According to DFT-r2SCAN, Na2NiRh2Se6 in C2/m has a distance to the next valence band of 0.00 eV. At the DFT-r2SCAN level, Ag2 Cd1 F6 Tl2 in C2/m shows a distance to the next valence band of 0.37 eV.